Computed values

Task: estimate the DFT-r2SCAN result for Cr1 Ir2 Ni1 [Pmmm].
Answer: real part of the dielectric function at 633 nm -13 and absorptive part ε_2 of the complex permittivity for 633 nm light 35

Task: estimate the DFT-r2SCAN result for Ga1 Ir3 [Imm2].
Answer: real part of the dielectric function at 633 nm 0.47 and absorptive part ε_2 of the complex permittivity for 633 nm light 33

Task: estimate the DFT-r2SCAN result for Al4 Pd2 Sr1 Y1 [Amm2].
Answer: real part of the dielectric function at 633 nm -0.92 and absorptive part ε_2 of the complex permittivity for 633 nm light 15

Q: What does DFT-r2SCAN give for B1 Ir2 Rh1 Y1 [P4/mmm]?
A: The real part of the dielectric function at 633 nm is 8.7 and the absorptive part ε_2 of the complex permittivity for 633 nm light is 24.

Q: What does DFT-r2SCAN give for Ba3CuGa4 [Pmmn]?
A: The real part of the dielectric function at 633 nm is 2.2 and the absorptive part ε_2 of the complex permittivity for 633 nm light is 17.

Q: What does DFT-r2SCAN give for CaAg2Zn9 [R-3m]?
A: The real part of the dielectric function at 633 nm is -6.5 and the absorptive part ε_2 of the complex permittivity for 633 nm light is 28.

Task: estimate the DFT-r2SCAN result for Nb5 Pt2 Ta4 [C2/m].
Answer: real part of the dielectric function at 633 nm -9.2 and absorptive part ε_2 of the complex permittivity for 633 nm light 29

Q: What does DFT-r2SCAN give for Mg3 Pt12 Ti1 [P4/mmm]?
A: The real part of the dielectric function at 633 nm is -8.7 and the absorptive part ε_2 of the complex permittivity for 633 nm light is 37.

Task: estimate the DFT-r2SCAN result for Cu1 Mg1 Rh2 [P4/mmm].
Answer: real part of the dielectric function at 633 nm -7.7 and absorptive part ε_2 of the complex permittivity for 633 nm light 14

Task: estimate the DFT-r2SCAN result for Li2Pt3Sb2 [R3m].
Answer: real part of the dielectric function at 633 nm -9.2 and absorptive part ε_2 of the complex permittivity for 633 nm light 13

Q: What does DFT-r2SCAN give for Ge1 La1 Ru1 Si2 [I4mm]?
A: The real part of the dielectric function at 633 nm is 0.54 and the absorptive part ε_2 of the complex permittivity for 633 nm light is 25.

Q: What does DFT-r2SCAN give for Ga1 Mn3 V4 [Pmmm]?
A: The real part of the dielectric function at 633 nm is 5.7 and the absorptive part ε_2 of the complex permittivity for 633 nm light is 19.

Q: What does DFT-r2SCAN give for Au1 Mo2 Ti3 [P4/mmm]?
A: The real part of the dielectric function at 633 nm is 0.81 and the absorptive part ε_2 of the complex permittivity for 633 nm light is 23.

Task: estimate the r²SCAN+rVV10 result for Au2 Ba1 Bi4 [P4_2/mnm].
Answer: real part of the dielectric function at 633 nm 0.84 and absorptive part ε_2 of the complex permittivity for 633 nm light 30